{"compound": "tetragonal GaNaSe₂", "space_group": "No. 122", "method": "PET-MAD-S 1.6 (machine-learned potential)", "unit cell volume [Å³]": 423.6, "number of formula units Z": 4, "volume per atom [Å³]": 26.48}
{"compound": "hexagonal HgPbTb", "space_group": "No. 189", "method": "DFT (r2SCAN)", "unit cell volume [Å³]": 241.1, "number of formula units Z": 3, "volume per atom [Å³]": 26.79}